cesium potassium calcium chloride (Cs2KCa2Cl7) [I4/mmm] | r²SCAN + SOC | valence-band spin splitting Δv 0.00 meV | valence-band spin-splitting constant 0.00 eV Å | CB spin splitting 0.00 meV | spin-splitting parameter α of the conduction band 0.00 eV Å
Tl3SbBr6 [P2_1/c] | r²SCAN with independent particles and HSE06's gap, where absorption reaches 1 per μm | photon energy at which the absorption coefficient reaches 1 μm⁻¹ 2.48 eV